Calculated properties

PET-OMAD-S (machine-learned potential) predicts that Ir₈Cu (I4/mmm) has a shear modulus (VRH average) of 196.5 GPa, an E_Hill of 496.6 GPa, an elastic tensor component C11 of 622.2 GPa, an elastic tensor component C12 of 186.1 GPa, an elastic tensor component C13 of 239.1 GPa and an elastic tensor component C33 of 575.7 GPa.
EAM (force field) predicts that L12 PtCo₃ has a shear modulus (VRH average) of 54.65 GPa, an E_Hill of 149.8 GPa, an elastic tensor component C11 of 229.1 GPa, an elastic tensor component C12 of 175.4 GPa, an elastic tensor component C44 of 87.62 GPa and a highest phonon frequency at q = 0 for the cell used in the calculation of 278.3 cm^-1.
DFT (r2SCAN) predicts that ordered CdS₀.₅Se₀.₅ (I4̄2d) has a shear modulus (VRH average) of 16.10 GPa, an E_Hill of 44.10 GPa, an elastic tensor component C11 of 68.23 GPa, an elastic tensor component C12 of 50.47 GPa, an elastic tensor component C13 of 50.56 GPa and an elastic tensor component C33 of 68.20 GPa.
PET-MAD-S 1.6 (machine-learned potential) predicts that Cu3TaS3Te (R3m) has a shear modulus (VRH average) of 24.64 GPa, an E_Hill of 61.32 GPa, an elastic tensor component C11 of 66.90 GPa, an elastic tensor component C12 of 20.23 GPa, an elastic tensor component C13 of 29.35 GPa and an elastic tensor component C33 of 69.51 GPa.
PET-OMat-S (machine-learned potential) predicts that Mn₂CoIrPt₄ (P4/mmm) (superlattice with 1/1 periodicity) has a shear modulus (VRH average) of 111.4 GPa, an E_Hill of 252.7 GPa, an elastic tensor component C11 of 213.5 GPa, an elastic tensor component C12 of 65.03 GPa, an elastic tensor component C13 of 66.86 GPa and an elastic tensor component C33 of 213.1 GPa.
MACE-MPA-0 (machine-learned potential) gives VRu₃ (Pm3̄m) a shear modulus (VRH average) of 112.5 GPa, an E_Hill of 295.4 GPa, an elastic tensor component C11 of 361.8 GPa, an elastic tensor component C12 of 212.8 GPa, an elastic tensor component C44 of 148.4 GPa and a Poisson's ratio (Voigt–Reuss–Hill average) of 0.312.
PET-OMAD-S+D3(BJ) (machine-learned potential) gives CdSb2 (P43212) a shear modulus (VRH average) of 12.32 GPa, an E_Hill of 33.59 GPa, an elastic tensor component C11 of 53.24 GPa, an elastic tensor component C12 of 32.81 GPa, an elastic tensor component C13 of 34.72 GPa and an elastic tensor component C33 of 56.16 GPa.
r²SCAN+D3(BJ) gives SiSe₂ (I4̄2d) a shear modulus (VRH average) of 18.50 GPa, an E_Hill of 45.50 GPa, an elastic tensor component C11 of 53.78 GPa, an elastic tensor component C12 of -0.50 GPa and an elastic tensor component C13 of 28.29 GPa.
MACE-MPA-0+D3(BJ) (machine-learned potential) gives Ba2CdPBi (Cmc21) a shear modulus (VRH average) of 17.64 GPa, an E_Hill of 45.47 GPa, a Poisson's ratio (Voigt–Reuss–Hill average) of 0.289, a longitudinal sound speed in the polycrystalline material of 3.086 km s⁻¹, a transverse sound velocity vt of the polycrystalline aggregate of 1.682 km s⁻¹ and a Debye temperature ΘD from the average sound velocity of 173.4 K.
hybrid DFT (HSE06) predicts that Mg₆TeSe₅ (C2/m) has a shear modulus (VRH average) of 42.24 GPa, an E_Hill of 103.5 GPa, an energy relative to the composition-weighted average of MgSe and MgTe in their Fm3̄m forms of 17.83 meV per atom, a Poisson's ratio (Voigt–Reuss–Hill average) of 0.225, a longitudinal sound speed in the polycrystalline material of 5.241 km s⁻¹ and a transverse sound velocity vt of the polycrystalline aggregate of 3.124 km s⁻¹.
PET-OMAD-S+D3(BJ) (machine-learned potential) gives Bi₂Sb₂S₃Se₃ (R3m) a shear modulus (VRH average) of 23.32 GPa, an E_Hill of 59.29 GPa, an elastic tensor component C11 of 81.94 GPa, an elastic tensor component C12 of 28.11 GPa, an elastic tensor component C13 of 29.73 GPa and an elastic tensor component C33 of 55.53 GPa.
DFT (LDA) predicts that LiYAuTl (F4̄3m) has a shear modulus (VRH average) of 43.09 GPa, an E_Hill of 111.5 GPa, an elastic tensor component C11 of 121.1 GPa, an elastic tensor component C12 of 74.40 GPa and an elastic tensor component C44 of 64.92 GPa.
PET-MAD-S 1.6 (machine-learned potential) gives SrCa₃Te₃S (Amm2) a shear modulus (VRH average) of 27.04 GPa, an E_Hill of 66.74 GPa, a highest phonon frequency at q = 0 for the cell used in the calculation of 239.0 cm^-1, an energy relative to the composition-weighted average of SrCa₃S₄ and SrCa₃Te₄ in their Cmmm forms of 39.44 meV per atom, a Poisson's ratio (Voigt–Reuss–Hill average) of 0.234 and a longitudinal sound speed in the polycrystalline material of 4.337 km s⁻¹.
SevenNet-0 (machine-learned potential) gives Ti₃Mo₂Si₂C₇ (R3m) a shear modulus (VRH average) of 30.70 GPa, an E_Hill of 87.36 GPa, an elastic tensor component C11 of 237.4 GPa, an elastic tensor component C12 of 143.6 GPa, an elastic tensor component C13 of 166.2 GPa and an elastic tensor component C33 of 291.0 GPa.
PET-OMAD-S (machine-learned potential) gives LiInS₂ (Pmn2₁) a shear modulus (VRH average) of 15.22 GPa, an E_Hill of 39.72 GPa, a Poisson's ratio (Voigt–Reuss–Hill average) of 0.305, a longitudinal sound speed in the polycrystalline material of 3.980 km s⁻¹, a transverse sound velocity vt of the polycrystalline aggregate of 2.107 km s⁻¹ and a Debye temperature ΘD from the average sound velocity of 248.3 K.
GFN1-xTB (tight binding) predicts that Pb₆HgSe₇ (I4/mmm) has a shear modulus (VRH average) of 40.54 GPa, an E_Hill of 105.7 GPa, an elastic tensor component C11 of 147.8 GPa, an elastic tensor component C12 of 111.6 GPa, an elastic tensor component C13 of 9.73 GPa and an elastic tensor component C33 of 250.1 GPa.
PET-OMAD-S (machine-learned potential) predicts that TaHf₂AlB₈ (P6/mmm) has a shear modulus (VRH average) of 121.5 GPa, an E_Hill of 309.4 GPa, an elastic tensor component C11 of 553.0 GPa, an elastic tensor component C12 of 72.73 GPa, an elastic tensor component C13 of 104.7 GPa and an elastic tensor component C33 of 395.5 GPa.
PET-OMAD-S (machine-learned potential) gives Au₄Ga₃Pb₃ (P3m1) a shear modulus (VRH average) of 12.81 GPa, an E_Hill of 36.24 GPa, an elastic tensor component C11 of 85.66 GPa, an elastic tensor component C12 of 63.26 GPa, an elastic tensor component C13 of 61.28 GPa and an elastic tensor component C33 of 94.15 GPa.
SevenNet-0 (machine-learned potential) predicts that Fe₅Ga₂Ge (I4/mmm) has a shear modulus (VRH average) of 59.34 GPa, an E_Hill of 158.8 GPa, an elastic tensor component C11 of 201.0 GPa, an elastic tensor component C12 of 146.5 GPa, an elastic tensor component C13 of 145.9 GPa and an elastic tensor component C33 of 190.2 GPa.
PET-MAD-S 1.6+D3(BJ) (machine-learned potential) predicts that Mo2SSeTe2 (Cm) has a shear modulus (VRH average) of 24.52 GPa, an E_Hill of 59.38 GPa and a Poisson's ratio (Voigt–Reuss–Hill average) of 0.211.
DFT (PBEsol) gives CsScTe₂ (Ama2) (in the unit cell of CsAlTe₂) a shear modulus (VRH average) of 4.10 GPa, an E_Hill of 10.52 GPa, a Poisson's ratio (Voigt–Reuss–Hill average) of 0.281, a longitudinal sound speed in the polycrystalline material of 1.821 km s⁻¹ and a transverse sound velocity vt of the polycrystalline aggregate of 1.005 km s⁻¹.
DFT (PBEsol) gives YScInN₃ (Imm2) a shear modulus (VRH average) of 105.7 GPa, an E_Hill of 265.6 GPa, a Poisson's ratio (Voigt–Reuss–Hill average) of 0.257, a longitudinal sound speed in the polycrystalline material of 7.144 km s⁻¹ and a transverse sound velocity vt of the polycrystalline aggregate of 4.088 km s⁻¹.
PET-OMAD-S (machine-learned potential) predicts that TaAg₂In (P4mm) has a shear modulus (VRH average) of 43.69 GPa, an E_Hill of 117.0 GPa, an elastic tensor component C11 of 208.6 GPa, an elastic tensor component C12 of 66.72 GPa, an elastic tensor component C13 of 101.6 GPa and an elastic tensor component C33 of 140.8 GPa.
rigid-ion Morse (force field) gives ZrSn₂O₆ (P3̄1m) a shear modulus (VRH average) of 121.7 GPa, an E_Hill of 308.8 GPa, an elastic tensor component C11 of 392.9 GPa, an elastic tensor component C12 of 148.8 GPa, an elastic tensor component C13 of 165.9 GPa and an elastic tensor component C33 of 280.4 GPa.